Simulation summary

According to DFT-PBEsol, orthorhombic Na3Ag3P2 [Pmmm] has a conventional cell volume of 196.3 Å³, a number of formula units Z of 1 and a volume per atom of 24.53 Å³.

At the PET-OMAD-S (machine-learned potential) level, orthorhombic ZrTiV2Si8 [C222] shows a conventional cell volume (24 atoms) of 330.3 Å³.

At the DFT (LDA) level, rhombohedral Rb2Au6SiGe [R3m] shows a conventional cell volume (hexagonal axes, 30 atoms) of 679.6 Å³.

According to MACE-MPA-0 (machine-learned potential), rhombohedral Ga5As2Sb3 [R3m] has a conventional cell volume (hexagonal axes) of 821.9 Å³ and a number of formula units Z of 3.

According to SevenNet-l3i5 (machine-learned potential), thortveitite (Sc2Si2O7) [C2/m] has a conventional cell volume of 260.2 Å³, a number of atoms in the cell of 22 and a volume per atom of 11.83 Å³.

At the DFT-PBEsol level, PtCuGa2 [I-4m2] shows a conventional cell volume (8 atoms) of 111.0 Å³.

At the PET-OMat-S (machine-learned potential) level, Fe3RuZn2Ge2 [I4mm] shows a conventional cell volume (Z = 2) of 203.7 Å³ and a volume per atom of 12.73 Å³.

At the GFN1-xTB (tight binding) level, rock salt indium arsenide [Fm-3m] shows a conventional cell volume of 156.1 Å³ and a number of formula units Z of 4.

According to r²SCAN+U, GaPuO3 [Pnma] has a conventional cell volume (20 atoms) of 230.8 Å³.

According to DFT-PBEsol, hexagonal CaCu5 [P6/mmm] has a conventional cell volume (Z = 1) of 87.38 Å³.

At the DFT (r2SCAN) level, tetragonal AgZn2GaS4 [I-42m] shows a conventional cell volume of 328.1 Å³ and a number of atoms in the cell of 16.

According to DFT-PBEsol, Na4OI2 [I4/mmm] has a conventional cell volume of 340.9 Å³ and a number of atoms in the cell of 14.

According to DFT-PBEsol, tetragonal Ag2ZnSiTe4 [I-42m] has a conventional cell volume (16 atoms) of 464.9 Å³.

According to PET-OMat-S (machine-learned potential), LaTi2MgC [P4/mmm] has a conventional cell volume of 98.75 Å³, a number of atoms in the cell of 5 and a volume per atom of 19.75 Å³.

According to DFT-PBE, monoclinic Hf2ZrGeO8 [Cm] has a conventional cell volume of 270.9 Å³ and a number of formula units Z of 2.

According to SevenNet-0 (machine-learned potential), CoIrAgCu [Pmm2] has a conventional cell volume of 55.38 Å³ and a number of atoms in the cell of 4.

At the DFT-PBEsol level, orthorhombic LuFeO3 [Pnma] (remark: doubtful) shows a conventional cell volume (Z = 4) of 203.4 Å³.

At the PET-OMat-S (machine-learned potential) level, tetragonal Mn2Co3Pt2Ni [I-4m2] shows a conventional cell volume (Z = 2) of 186.2 Å³ and a volume per atom of 11.64 Å³.

At the hybrid DFT (HSE06) level, tetragonal Ba3Hf2O7 [I4/mmm] shows a conventional cell volume (Z = 2) of 379.0 Å³.

At the DFT-PBE level, rhombohedral Ga4PAs3 [R3m] shows a conventional cell volume (hexagonal axes) of 551.7 Å³ and a number of atoms in the cell of 24.

At the DFT (r2SCAN) level, hexagonal Mg2LaZnSb3 [P63/mmc] shows a conventional cell volume of 423.7 Å³ and a number of formula units Z of 2.

According to r²SCAN+rVV10, tetragonal Hg2AsBr [I-42d] has a conventional cell volume (Z = 4) of 506.7 Å³.

At the SevenNet-l3i5 (machine-learned potential) level, tetragonal BaAuSnGe2 [I4mm] shows a conventional cell volume (10 atoms) of 254.7 Å³.

According to DFT (r2SCAN), tetragonal BaNi2SnSb [P4/nmm] has a conventional cell volume of 218.7 Å³ and a number of atoms in the cell of 10.